Computed values

## Y4AuTe3 (yttrium gold telluride) (space group Cmmm)
r2SCAN+rVV10 results
remark: metallic, and in good metals electrons carry most of the heat
Pugh's ductility index (B/G): 2.07
longitudinal sound velocity: 3.90 km s⁻¹
shear sound velocity: 2.12 km s⁻¹
mean sound velocity vm: 2.36 km s⁻¹
ΘD: 230 K
minimum lattice thermal conductivity κ_min: 0.49 W/(m K)

## LuCoSn (space group Pnma)
r2SCAN results
remark: metallic, and in good metals electrons carry most of the heat
Pugh's ductility index (B/G): 1.56
longitudinal sound velocity: 3.91 km s⁻¹
shear sound velocity: 2.30 km s⁻¹
mean sound velocity vm: 2.55 km s⁻¹
ΘD: 280 K
minimum lattice thermal conductivity κ_min: 0.65 W/(m K)

## TiNbSi (space group Pnma)
r2SCAN results
remark: metallic, and in good metals electrons carry most of the heat
Pugh's ductility index (B/G): 1.97
longitudinal sound velocity: 6.86 km s⁻¹
shear sound velocity: 3.77 km s⁻¹
mean sound velocity vm: 4.21 km s⁻¹
ΘD: 494 K
minimum lattice thermal conductivity κ_min: 1.2 W/(m K)

## La6CuTe5 (space group C2/m)
r2SCAN+rVV10 results
remark: metallic, and in good metals electrons carry most of the heat
Pugh's ductility index (B/G): 2.12
longitudinal sound velocity: 3.79 km s⁻¹
shear sound velocity: 2.04 km s⁻¹
mean sound velocity vm: 2.28 km s⁻¹
ΘD: 212 K
minimum lattice thermal conductivity κ_min: 0.43 W/(m K)

## MgRhSn (space group P-62m)
r2SCAN results
remark: metallic, and in good metals electrons carry most of the heat
Pugh's ductility index (B/G): 2.67
longitudinal sound velocity: 4.60 km s⁻¹
shear sound velocity: 2.30 km s⁻¹
mean sound velocity vm: 2.58 km s⁻¹
ΘD: 293 K
minimum lattice thermal conductivity κ_min: 0.74 W/(m K)

## HfMn4Al intermetallic (space group F-43m)
r2SCAN results
remark: metallic, and in good metals electrons carry most of the heat
Pugh's ductility index (B/G): 1.12
longitudinal sound velocity: 4.73 km s⁻¹
shear sound velocity: 3.02 km s⁻¹
mean sound velocity vm: 3.32 km s⁻¹
ΘD: 407 K
minimum lattice thermal conductivity κ_min: 1.0 W/(m K)

## Ni3Cu (space group P-6m2)
r2SCAN results
remark: metallic, and in good metals electrons carry most of the heat
Pugh's ductility index (B/G): 2.28
longitudinal sound velocity: 5.78 km s⁻¹
shear sound velocity: 3.04 km s⁻¹
mean sound velocity vm: 3.40 km s⁻¹
ΘD: 458 K
minimum lattice thermal conductivity κ_min: 1.4 W/(m K)

## Cs3FeBr5 (cesium iron bromide) (space group I4/mcm)
r2SCAN+U+rVV10 results
Pugh's ductility index (B/G): 1.73
longitudinal sound velocity: 2.46 km s⁻¹
shear sound velocity: 1.41 km s⁻¹
mean sound velocity vm: 1.56 km s⁻¹
ΘD: 138 K
minimum lattice thermal conductivity κ_min: 0.26 W/(m K)

## AgCrTiS4 (space group I212121)
r2SCAN results
Pugh's ductility index (B/G): 3.29
longitudinal sound velocity: 5.37 km s⁻¹
shear sound velocity: 2.50 km s⁻¹
mean sound velocity vm: 2.81 km s⁻¹
ΘD: 313 K
minimum lattice thermal conductivity κ_min: 0.80 W/(m K)

## C14H18N12O8Zn (space group P-1)
r2SCAN+rVV10 results
Pugh's ductility index (B/G): 2.35
longitudinal sound velocity: 3.67 km s⁻¹
shear sound velocity: 1.91 km s⁻¹
mean sound velocity vm: 2.14 km s⁻¹
ΘD: 299 K
minimum lattice thermal conductivity κ_min: 0.92 W/(m K)

## Ag5Au5Zn2 intermetallic (space group C2/m)
r2SCAN results
remark: metallic, and in good metals electrons carry most of the heat
Pugh's ductility index (B/G): 4.98
longitudinal sound velocity: 3.36 km s⁻¹
shear sound velocity: 1.34 km s⁻¹
mean sound velocity vm: 1.52 km s⁻¹
ΘD: 176 K
minimum lattice thermal conductivity κ_min: 0.51 W/(m K)

## BaPdInGe2 (barium palladium indium germanide) (space group I4mm)
r2SCAN results
remark: metallic, and in good metals electrons carry most of the heat
Pugh's ductility index (B/G): 2.13
longitudinal sound velocity: 3.95 km s⁻¹
shear sound velocity: 2.12 km s⁻¹
mean sound velocity vm: 2.37 km s⁻¹
ΘD: 245 K
minimum lattice thermal conductivity κ_min: 0.55 W/(m K)

## Cu2HfGa intermetallic (space group P6_3/mmc)
r2SCAN results
remark: metallic, and in good metals electrons carry most of the heat
Pugh's ductility index (B/G): 2.17
longitudinal sound velocity: 4.77 km s⁻¹
shear sound velocity: 2.55 km s⁻¹
mean sound velocity vm: 2.85 km s⁻¹
ΘD: 345 K
minimum lattice thermal conductivity κ_min: 0.91 W/(m K)

## La3AsPO (space group P2_1/m)
r2SCAN+rVV10 results
remark: metallic, and in good metals electrons carry most of the heat
Pugh's ductility index (B/G): 1.68
longitudinal sound velocity: 4.50 km s⁻¹
shear sound velocity: 2.59 km s⁻¹
mean sound velocity vm: 2.88 km s⁻¹
ΘD: 285 K
minimum lattice thermal conductivity κ_min: 0.60 W/(m K)

## La5PS4 (space group I4/mmm)
r2SCAN+rVV10 results
remark: metallic, and in good metals electrons carry most of the heat
Pugh's ductility index (B/G): 1.89
longitudinal sound velocity: 5.15 km s⁻¹
shear sound velocity: 2.87 km s⁻¹
mean sound velocity vm: 3.19 km s⁻¹
ΘD: 322 K
minimum lattice thermal conductivity κ_min: 0.70 W/(m K)

## garnet-type Na3Ga3Te2O12
r2SCAN results
Pugh's ductility index (B/G): 1.80
longitudinal sound velocity: 6.26 km s⁻¹
shear sound velocity: 3.53 km s⁻¹
mean sound velocity vm: 3.93 km s⁻¹
ΘD: 514 K
minimum lattice thermal conductivity κ_min: 1.4 W/(m K)

## Zr6RhCu5 intermetallic (space group Cmmm)
r2SCAN results
remark: metallic, and in good metals electrons carry most of the heat
Pugh's ductility index (B/G): 3.74
longitudinal sound velocity: 4.80 km s⁻¹
shear sound velocity: 2.13 km s⁻¹
mean sound velocity vm: 2.40 km s⁻¹
ΘD: 276 K
minimum lattice thermal conductivity κ_min: 0.75 W/(m K)

## BaSrMn2O5 (space group P4/mmm)
r2SCAN+U results
Pugh's ductility index (B/G): 1.55
longitudinal sound velocity: 6.50 km s⁻¹
shear sound velocity: 3.83 km s⁻¹
mean sound velocity vm: 4.24 km s⁻¹
ΘD: 535 K
minimum lattice thermal conductivity κ_min: 1.4 W/(m K)

## LiSrC3O3N3 (space group C2/c)
r2SCAN results
Pugh's ductility index (B/G): 2.13
longitudinal sound velocity: 5.88 km s⁻¹
shear sound velocity: 3.16 km s⁻¹
mean sound velocity vm: 3.53 km s⁻¹
ΘD: 473 K
minimum lattice thermal conductivity κ_min: 1.4 W/(m K)

## Mg2Zr2Pd3 (space group R3m)
r2SCAN results
remark: metallic, and in good metals electrons carry most of the heat
Pugh's ductility index (B/G): 2.50
longitudinal sound velocity: 4.95 km s⁻¹
shear sound velocity: 2.53 km s⁻¹
mean sound velocity vm: 2.83 km s⁻¹
ΘD: 316 K
minimum lattice thermal conductivity κ_min: 0.78 W/(m K)

## LaNbPO (space group P4/nmm)
r2SCAN results
remark: metallic, and in good metals electrons carry most of the heat
Pugh's ductility index (B/G): 2.41
longitudinal sound velocity: 5.04 km s⁻¹
shear sound velocity: 2.60 km s⁻¹
mean sound velocity vm: 2.91 km s⁻¹
ΘD: 325 K
minimum lattice thermal conductivity κ_min: 0.80 W/(m K)

## Cu15Si4 (space group I-43d)
r2SCAN results
remark: metallic, and in good metals electrons carry most of the heat
Pugh's ductility index (B/G): 2.63
longitudinal sound velocity: 5.56 km s⁻¹
shear sound velocity: 2.79 km s⁻¹
mean sound velocity vm: 3.13 km s⁻¹
ΘD: 411 K
minimum lattice thermal conductivity κ_min: 1.2 W/(m K)

## Mg2WPt9 (space group P4/mmm)
r2SCAN results
remark: metallic, and in good metals electrons carry most of the heat
Pugh's ductility index (B/G): 2.28
longitudinal sound velocity: 4.48 km s⁻¹
shear sound velocity: 2.36 km s⁻¹
mean sound velocity vm: 2.63 km s⁻¹
ΘD: 317 K
minimum lattice thermal conductivity κ_min: 0.83 W/(m K)

## NiRhGe2 (nickel rhodium germanide) (space group Pmc2_1)
r2SCAN results
remark: metallic, and in good metals electrons carry most of the heat
Pugh's ductility index (B/G): 2.33
longitudinal sound velocity: 5.33 km s⁻¹
shear sound velocity: 2.79 km s⁻¹
mean sound velocity vm: 3.12 km s⁻¹
ΘD: 383 K
minimum lattice thermal conductivity κ_min: 1.0 W/(m K)